Computed values

r2SCAN+U gives BaCoO5Ru (space group #2) an unsigned quadrupole coupling constant (QCC) of Co of 132 MHz and a maximum cobalt nuclear quadrupole resonance (NQR) frequency of 27.8 MHz.